Simulation summary

* NaCdVO4 (Cmcm): DFT-r2SCAN average Bader charge of Na 0.89 e, average Bader charge of Cd 1.40 e, average Bader charge of V 2.24 e, average Bader charge of O -1.13 e
* MgNi9Sb2 (P4/mmm): DFT-r2SCAN average Bader charge of Mg 1.59 e, average Bader charge of Ni -0.25 e, average Bader charge of Sb 0.34 e